DFT results

ordered Ga$_{0.5}$Al$_{0.5}$P (P6$_{3}$mc); DFT-r2SCAN; net magnetization: 0.00 Bohr magnetons per atom
Mg$_{2}$ZrSn (P4/mmm); r²SCAN+rVV10 (remark: the magnetic order is undecided); net magnetization: 0.00 Bohr magnetons per atom
TlFeBr$_{4}$ (Pnna); DFT-HSE06 (remark: not the ground state); net magnetization: 0.83 Bohr magnetons per atom
ordered FeS$_{0.25}$Te$_{0.75}$ (P4mm), (001)-plane biaxial strain: +3%; MGGAC; net magnetization: 1.37 Bohr magnetons per atom
FeCoZn (I4mm); DFT-HSE06; net magnetization: 1.68 Bohr magnetons per atom
TiRh$_{3}$Ga$_{2}$ (Cmme); DFT-r2SCAN; net magnetization: 0.00 Bohr magnetons per atom
Rb$_{3}$LaPu$_{2}$Se$_{6}$ (C2/m); r²SCAN+rVV10; net magnetization: 0.83 Bohr magnetons per atom
Gd$_{4}$Zr$_{3}$O$_{12}$ (P$\bar{1}$); DFT-r2SCAN; net magnetization: 0.00 Bohr magnetons per atom